Calculated properties

[HSEsol] CuGaTeS (Cc): electronic permittivity = 8.18, lowest optical vibration at Γ = 69 cm⁻¹, highest vibration at Γ, with the longitudinal shift = 369 cm⁻¹
[r²SCAN and r²SCAN+rVV10] BaAu2GeSeS3 (P1): electronic permittivity = 6.52, ionic permittivity = 5.48, refractive index = 2.55, birefringence = 0.281, reflectance below the gap = 0.191, electronic polarisability = 31.4 Å³ per formula unit
[r²SCAN] LaY3O6 (Ia-3): electronic permittivity = 3.83, ionic permittivity = 11.1, refractive index = 1.96, birefringence = 0.000, reflectance below the gap = 0.105, electronic polarisability = 18.2 Å³ per formula unit
[HSE] Al2CS (P-4m2): electronic permittivity = 6.11, refractive index = 2.47, birefringence = 0.051, reflectance below the gap = 0.180, electronic polarisability = 9.15 Å³ per formula unit
[r²SCAN] BeSeO3·H2O (P212121): electronic permittivity = 2.80, ionic permittivity = 2.73, refractive index = 1.67, birefringence = 0.091, reflectance below the gap = 0.063, electronic polarisability = 7.35 Å³ per formula unit
[r²SCAN and r²SCAN+rVV10] Ba2In5As5 (Pnma): electronic permittivity = 12.8, ionic permittivity = 8.90, refractive index = 3.58, birefringence = 0.108, reflectance below the gap = 0.318, electronic polarisability = 64.8 Å³ per formula unit
[r²SCAN] SrCa(O2)2 (C2): electronic permittivity = 3.14, ionic permittivity = 5.23, refractive index = 1.77, birefringence = 0.172, reflectance below the gap = 0.077, electronic polarisability = 8.25 Å³ per formula unit
[r²SCAN] Ca2SnS3 (P-3m1): electronic permittivity = 6.48, ionic permittivity = 34.9, refractive index = 2.54, birefringence = 0.119, reflectance below the gap = 0.190, electronic polarisability = 22.1 Å³ per formula unit